Simulation summary

ZnCd4S2Te3 (R3m); LDA; conventional cell volume (hexagonal axes, 30 atoms): 836.6 Å³; volume per atom: 27.89 Å³
zinc-blende tin carbide; GGA-PBE; unit cell volume: 131.9 Å³; number of atoms in the cell: 8; volume per atom: 16.48 Å³
Al4TeS5 (Imm2); PET-OMat-S (machine-learned potential); unit cell volume: 508.4 Å³; number of formula units Z: 2
Cu3In2AlO6 (P63/mcm); r2SCAN+U; conventional cell volume: 297.4 Å³; number of formula units Z: 2
Nb5Ir (C2/m); r²SCAN; unit cell volume (12 atoms): 207.2 Å³; volume per atom: 17.27 Å³
Sc3Y2Al2N7 (R3m); r²SCAN; cell volume (hexagonal axes, Z = 3): 478.6 Å³
Na3SbS3 (R3c); revPBE+D3(BJ); unit-cell volume (hexagonal axes, 42 atoms): 907.6 Å³; volume per atom: 21.61 Å³
HgPbS2 (Cm); BEEF-vdW; volume of the conventional unit cell: 504.0 Å³; number of atoms in the cell: 16